Simulation summary

Compound; Symmetry; Method; Remark; Average altermagnetic splitting ⟨ΔE⟩ from HSE06 [eV]
zircon-type NdCrO4; -; a test of r2SCAN+U's magnetic order (no splitting calculated); -; 0.000
K3MnO3; P21/c; a test of r2SCAN's magnetic order (no splitting calculated); -; 0.000
NaFeBr4; P212121, orthorhombic; a study of an altermagnet's splitting in HSE06 (with r2SCAN+U+rVV10's k-mesh correction); from a coarse k-mesh; 0.009